LAK predicts that Cu3Ag3Al2 in P-62m (remark: doubtful: it includes the strain energy of another functional's geometry) has a formation enthalpy of 0.0 eV atom⁻¹. SevenNet-0 (machine-learned potential) gives Fe6Al3InSi6 in P1 a formation enthalpy of -0.4 eV atom⁻¹. r²SCAN+rVV10 gives Ag3 Cl8 Cu1 in C2/m a formation enthalpy of -0.6 eV atom⁻¹. r²SCAN+U gives a random alloy of Ta2V0.25Mg0.75O6 in P42/mnm a formation enthalpy of -3.2 eV atom⁻¹.